DFT results

TiHf2S5Se (Cm), +3% uniaxial strain along [100] by rVV10 -> energy relative to the unstrained structure 1.720 meV atom⁻¹, uniaxial stress σ (positive in tension) 0.769 GPa
antiferrodistortive strontium titanium oxide, +1% uniaxial strain along [100] by r²SCAN -> energy relative to the unstrained structure 1.033 meV atom⁻¹, uniaxial stress σ (positive in tension) 2.802 GPa
ceria (CeO2) (Fm-3m), +0.5% biaxial strain in the (111) plane by LAK -> energy relative to the unstrained structure 0.289 meV atom⁻¹, mean in-plane stress (negative in compression) 1.039 GPa
tetragonal platinum monosulfide, +1.5% shear strain between [110] and [001] by PET-MAD-S 1.6 (machine-learned potential) -> energy relative to the unstrained structure 0.319 meV atom⁻¹, τ_shear 0.363 GPa